Computed values

crystal & space group & system & theory & remark & result & experiment \\
\hline
IrNi$_2$CuO$_6$ & R3, no. 146 & calculated at 300 K & r2SCAN+U & metallic, and in good metals electrons carry most of the heat; the lattice part leaves out scattering by electrons, so may be too high & κ$_L$ along a 9.2 W/mK; lattice contribution to the b-axis thermal conductivity 9.2 W/mK; lattice part of the thermal conductivity along c 9.3 W/mK & - \\
CrB-type ScSi & Cmcm & at 600 K & r2SCAN & metallic, and in good metals electrons carry most of the heat; by r2SCAN, their part is 41 W/(m K) at 300 K; the lattice part leaves out scattering by electrons, so may be too high & κ$_L$ along a 15 W/mK; lattice contribution to the b-axis thermal conductivity 9.7 W/mK; lattice part of the thermal conductivity along c 16 W/mK & - \\
monoclinic RuP$_4$ & - & calculated at 300 K & r2SCAN & - & κ$_L$ along a 21 W/mK; lattice contribution to the b-axis thermal conductivity 19 W/mK; lattice part of the thermal conductivity along c 24 W/mK & - \\
Zn$_2$CaN$_2$ & P$\bar{3}$m1, no. 164 & calculated at 300 K & r2SCAN & - & κ$_L$ along a 10 W/mK; lattice contribution to the b-axis thermal conductivity 10 W/mK; lattice part of the thermal conductivity along c 8.2 W/mK & - \\
CeSF & P4/nmm & at 600 K & r2SCAN & - & lattice heat conductivity 2.3 W/mK; isotopically pure lattice thermal conductivity 2.3 W/mK; lattice thermal conductivity at a grain size of 100 nm 2.0 W/mK; phonon thermal diffusivity 1.1 mm²/s; isochoric heat capacity Cv 2.19 MJ/(m³ K); heat-capacity-weighted anharmonic phonon linewidth as a percentage of frequency 5.1 & - \\
Sc$_2$CaO$_4$ & Pnma, no. 62 & calculated at 600 K & r2SCAN & - & κ$_L$ along a 2.7 W/mK; lattice contribution to the b-axis thermal conductivity 5.6 W/mK; lattice part of the thermal conductivity along c 2.8 W/mK & - \\
open-framework Si (Si24) & Cmcm, no. 63 & calculated at 300 K & r2SCAN & - & lattice heat conductivity 70 W/mK; isotopically pure lattice thermal conductivity 73 W/mK; lattice thermal conductivity at a grain size of 100 nm 21 W/mK; phonon thermal diffusivity 44 mm²/s; isochoric heat capacity Cv 1.59 MJ/(m³ K); heat-capacity-weighted anharmonic phonon linewidth as a percentage of frequency 0.31 & Si (diamond, Fd-3m): thermal conductivity = 1.57 W/(cm K) \\
Ga$_2$TeS$_2$ & Cc, no. 9 & calculated at 300 K & r2SCAN+rVV10 & - & lattice heat conductivity 4.3 W/mK; isotopically pure lattice thermal conductivity 4.4 W/mK; lattice thermal conductivity at a grain size of 100 nm 2.3 W/mK; phonon thermal diffusivity 2.9 mm²/s; isochoric heat capacity Cv 1.50 MJ/(m³ K); heat-capacity-weighted anharmonic phonon linewidth as a percentage of frequency 1.4 & - \\